MoZrN (#129) was studied in r2SCAN+DMFT at 600 K, paramagnetic, where its DMFT mass renormalization equals 1.06, its DMFT Sommerfeld coefficient per mole of formula units equals 2.6 mJ/(mol K²), its instantaneous on-site magnetic moment m_inst (DMFT) equals 1.717 μ_B and its Eg (DMFT, paramagnetic) equals 0.0 eV.